{"formula": "Y3Rh2Sn4", "sg": "C2/m", "xc": "DFT (r2SCAN)", "absorption of a small sphere in water (400 to 700 nm) [μm²/μm³]": 15, "absorption of a small sphere in water (700 to 1350 nm) [μm²/μm³]": 5.9}
{"formula": "LaNiAs", "sg": "P-6m2", "xc": "DFT (r2SCAN)", "absorption of a small sphere in water (400 to 700 nm) [μm²/μm³]": 16, "absorption of a small sphere in water (700 to 1350 nm) [μm²/μm³]": 5.6}
{"formula": "TaWMo2", "sg": "P4/mmm", "xc": "DFT (r2SCAN)", "absorption of a small sphere in water (400 to 700 nm) [μm²/μm³]": 11, "absorption of a small sphere in water (700 to 1350 nm) [μm²/μm³]": 4.1}
{"formula": "Sr2Ca6PtAg", "sg": "Fm-3m", "xc": "DFT (r2SCAN)", "absorption of a small sphere in water (400 to 700 nm) [μm²/μm³]": 58, "absorption of a small sphere in water (700 to 1350 nm) [μm²/μm³]": 7.1}
{"formula": "TmNi2Ge2", "sg": "I4/mmm", "xc": "DFT (r2SCAN)", "absorption of a small sphere in water (400 to 700 nm) [μm²/μm³]": 20, "absorption of a small sphere in water (700 to 1350 nm) [μm²/μm³]": 7.8}
{"formula": "LaCo4Ge6", "sg": "I-42m", "xc": "DFT (r2SCAN)", "absorption of a small sphere in water (400 to 700 nm) [μm²/μm³]": 9.1, "absorption of a small sphere in water (700 to 1350 nm) [μm²/μm³]": 2.9}
{"formula": "Sc6AsS4", "sg": "Cmcm", "xc": "DFT (r2SCAN)", "absorption of a small sphere in water (400 to 700 nm) [μm²/μm³]": 35, "absorption of a small sphere in water (700 to 1350 nm) [μm²/μm³]": 7.2}
{"formula": "Pt3Sb", "sg": "I4/mmm", "xc": "DFT (r2SCAN)", "absorption of a small sphere in water (400 to 700 nm) [μm²/μm³]": 8.4, "absorption of a small sphere in water (700 to 1350 nm) [μm²/μm³]": 1.9}
{"formula": "TiV2C", "sg": "Cmcm", "xc": "DFT (r2SCAN)", "absorption of a small sphere in water (400 to 700 nm) [μm²/μm³]": 10, "absorption of a small sphere in water (700 to 1350 nm) [μm²/μm³]": 4.3}
{"formula": "Hf2Pt", "sg": "I4/mmm", "xc": "DFT (r2SCAN)", "absorption of a small sphere in water (400 to 700 nm) [μm²/μm³]": 14, "absorption of a small sphere in water (700 to 1350 nm) [μm²/μm³]": 5.3}
{"formula": "VRh2Ir8", "sg": "C2/m", "xc": "DFT (r2SCAN)", "absorption of a small sphere in water (400 to 700 nm) [μm²/μm³]": 6.8, "absorption of a small sphere in water (700 to 1350 nm) [μm²/μm³]": 1.8}
{"formula": "Hf3Ni5", "sg": "Cmcm", "xc": "DFT (r2SCAN)", "absorption of a small sphere in water (400 to 700 nm) [μm²/μm³]": 15, "absorption of a small sphere in water (700 to 1350 nm) [μm²/μm³]": 4.0}
{"formula": "Mn3Ni4Al", "sg": "I4/mmm", "xc": "DFT (r2SCAN)", "absorption of a small sphere in water (400 to 700 nm) [μm²/μm³]": 19, "absorption of a small sphere in water (700 to 1350 nm) [μm²/μm³]": 7.6}
{"formula": "Sr2Mg", "sg": "I4/mmm", "xc": "DFT (r2SCAN)", "absorption of a small sphere in water (400 to 700 nm) [μm²/μm³]": 52, "absorption of a small sphere in water (700 to 1350 nm) [μm²/μm³]": 7.1}
{"formula": "Ba2Ag6ZnSn", "sg": "R-3m", "xc": "DFT (r2SCAN)", "absorption of a small sphere in water (400 to 700 nm) [μm²/μm³]": 28, "absorption of a small sphere in water (700 to 1350 nm) [μm²/μm³]": 5.8}
{"formula": "AcCd5", "sg": "P6/mmm", "xc": "DFT (r2SCAN)", "absorption of a small sphere in water (400 to 700 nm) [μm²/μm³]": 12, "absorption of a small sphere in water (700 to 1350 nm) [μm²/μm³]": 3.7}
{"formula": "Y6Cu2Al", "sg": "Immm", "xc": "DFT (r2SCAN)", "absorption of a small sphere in water (400 to 700 nm) [μm²/μm³]": 22, "absorption of a small sphere in water (700 to 1350 nm) [μm²/μm³]": 5.3}
{"formula": "CeNi2P2", "sg": "I4/mmm", "xc": "DFT (r2SCAN)", "absorption of a small sphere in water (400 to 700 nm) [μm²/μm³]": 18, "absorption of a small sphere in water (700 to 1350 nm) [μm²/μm³]": 5.1}
{"formula": "Nb2Rh3Ir3", "sg": "Pmmm", "xc": "DFT (r2SCAN)", "absorption of a small sphere in water (400 to 700 nm) [μm²/μm³]": 5.7, "absorption of a small sphere in water (700 to 1350 nm) [μm²/μm³]": 2.7}
{"formula": "HfZrNiCu", "sg": "Amm2", "xc": "DFT (r2SCAN)", "absorption of a small sphere in water (400 to 700 nm) [μm²/μm³]": 16, "absorption of a small sphere in water (700 to 1350 nm) [μm²/μm³]": 4.9}
{"formula": "CoNiPd6", "sg": "P4/mmm", "xc": "DFT (r2SCAN)", "absorption of a small sphere in water (400 to 700 nm) [μm²/μm³]": 15, "absorption of a small sphere in water (700 to 1350 nm) [μm²/μm³]": 3.3}
{"formula": "CsPtUO6", "sg": "Imma", "xc": "DFT (r2SCAN)", "absorption of a small sphere in water (400 to 700 nm) [μm²/μm³]": 5.4, "absorption of a small sphere in water (700 to 1350 nm) [μm²/μm³]": 4.6}
{"formula": "Au2Zn3", "sg": "Fdd2", "xc": "DFT (r2SCAN)", "absorption of a small sphere in water (400 to 700 nm) [μm²/μm³]": 8.9, "absorption of a small sphere in water (700 to 1350 nm) [μm²/μm³]": 2.8}
{"formula": "Ba3Pt2Sn7", "sg": "Cmmm", "xc": "DFT (r2SCAN)", "absorption of a small sphere in water (400 to 700 nm) [μm²/μm³]": 20, "absorption of a small sphere in water (700 to 1350 nm) [μm²/μm³]": 5.7}